Simulation summary

Calculations on TiFe6Si5 (space group Immm) with DFT (r2SCAN) yield a sunlight absorbed by an opaque piece of 51 %, a daylight through a 10 nm film of 21 %, a width of hyperbolic range of 0.00 eV and a mean interband ε2 from 800 to 2500 nm of 18.
Calculations on KAuTe (space group P63/mmc) with r2SCAN+rVV10 yield a sunlight absorbed by an opaque piece of 74 %, a daylight through a 10 nm film of 65 %, a width of hyperbolic range of 0.00 eV and a mean interband ε2 from 800 to 2500 nm of 7.0.
Calculations on CaHfSe3 (space group P63/mmc) with r2SCAN+rVV10 yield a sunlight absorbed by an opaque piece of 69 %, a daylight through a 10 nm film of 51 %, a width of hyperbolic range of 0.00 eV and a mean interband ε2 from 800 to 2500 nm of 6.3.
Calculations on TiCoZnAl (space group F-43m) with DFT (r2SCAN) yield a sunlight absorbed by an opaque piece of 45 %, a daylight through a 10 nm film of 21 % and a mean interband ε2 from 800 to 2500 nm of 34.
Calculations on Y4AuCSb (space group Cmcm) with DFT (r2SCAN) yield a sunlight absorbed by an opaque piece of 56 %, a daylight through a 10 nm film of 34 %, a width of hyperbolic range of 0.00 eV and a mean interband ε2 from 800 to 2500 nm of 21.
With r2SCAN+rVV10, we obtain for Ba3Cu2As4 (space group C2/m) a sunlight absorbed by an opaque piece of 59 %, a daylight through a 10 nm film of 33 %, a width of hyperbolic range of 0.00 eV and a mean interband ε2 from 800 to 2500 nm of 15.